{"formula": "antifluorite K2O", "sg": "Fm-3m", "xc": "PET-MAD-S 1.6+D3(BJ) (machine-learned potential)", "unit cell volume [Å³]": 251.1, "number of atoms in the cell": 12}
{"formula": "LaW2Si2C", "sg": "P4/mmm", "xc": "r2SCAN", "unit cell volume (Z = 1) [Å³]": 98.22}
{"formula": "HfTi3O8", "sg": "Cm", "xc": "PET-OMAD-S (machine-learned potential)", "unit cell volume [Å³]": 298.6, "number of formula units Z": 2, "volume per atom [Å³]": 12.44}
{"formula": "K4CdBr6", "sg": "Im-3m", "xc": "r2SCAN+rVV10", "unit cell volume [Å³]": 790.9, "number of formula units Z": 2}
{"formula": "Cd3STe2", "sg": "Imm2", "xc": "PBEsol", "unit cell volume (12 atoms) [Å³]": 370.3}
{"formula": "AgAuI2", "sg": "Ibam", "xc": "r2SCAN+rVV10", "unit cell volume [Å³]": 504.6, "number of atoms in the cell": 16}
{"formula": "Mn2ZnAs2", "sg": "P-3m1", "xc": "PBE0", "unit cell volume [Å³]": 101.8, "number of formula units Z": 1}
{"formula": "K2PbBr4", "sg": "C2/m", "xc": "r2SCAN", "unit cell volume (Z = 2) [Å³]": 506.3}
{"formula": "FrCsPtSb2", "sg": "Cmcm", "xc": "r2SCAN+rVV10", "unit cell volume (20 atoms) [Å³]": 780.8}
{"formula": "Ca3GeS", "sg": "Imma", "xc": "r2SCAN", "unit cell volume (Z = 4) [Å³]": 568.5}
{"formula": "ZrVCu2Ga4", "sg": "P4mm", "xc": "HSE12s", "unit cell volume [Å³]": 122.8, "number of atoms in the cell": 8}
{"formula": "calcium orthostannate (Ca2SnO4)", "sg": "Pbam", "xc": "r2SCAN", "unit cell volume (14 atoms) [Å³]": 182.1}
{"formula": "Li2TaNbO6", "sg": "C2", "xc": "PBEsol", "unit cell volume [Å³]": 238.2, "number of formula units Z": 2, "volume per atom [Å³]": 11.91}
{"formula": "Sr2Zn2GeSn", "sg": "P-6m2", "xc": "HSE06", "unit cell volume (6 atoms) [Å³]": 160.4}
{"formula": "CaMn2O3", "sg": "Immm", "xc": "r2SCAN", "unit cell volume [Å³]": 142.5, "number of atoms in the cell": 12}
{"formula": "LiTlHgTe2", "sg": "I-4m2", "xc": "r2SCAN", "unit cell volume (Z = 2) [Å³]": 303.5}
{"formula": "Sr4Sm4Ga3AlO16", "sg": "Cm", "xc": "rev-vdW-DF2", "unit cell volume [Å³]": 719.0, "number of formula units Z": 2}
{"formula": "KAlSe2", "sg": "I4/mcm", "xc": "r2SCAN", "unit cell volume [Å³]": 419.2, "number of atoms in the cell": 16}
{"formula": "Ge7Sn", "sg": "Cm", "xc": "PET-MAD-S 1.6 (machine-learned potential)", "unit cell volume (16 atoms) [Å³]": 393.2, "volume per atom [Å³]": 24.57}
{"formula": "ZrTi2S2Se4", "sg": "P3m1", "xc": "r2SCAN+D3(BJ)", "unit cell volume (Z = 1) [Å³]": 199.4}
{"formula": "Sn5Ge4Si3", "sg": "Cm", "xc": "HSE06", "unit cell volume [Å³]": 644.7, "number of atoms in the cell": 24}
{"formula": "HZO (HfZrO4)", "sg": "Pc", "xc": "MACE-MPA-0+D3(BJ) (machine-learned potential)", "unit cell volume (12 atoms) [Å³]": 136.2, "volume per atom [Å³]": 11.35}
{"formula": "calcium thiogallate (CaGa2S4)", "sg": "Cccm", "xc": "PET-OMat-S (machine-learned potential)", "unit cell volume (28 atoms) [Å³]": 634.4}
{"formula": "Cu2CdPbSeS3", "sg": "P1", "xc": "SevenNet-l3i5 (machine-learned potential)", "unit cell volume [Å³]": 187.1, "number of atoms in the cell": 8}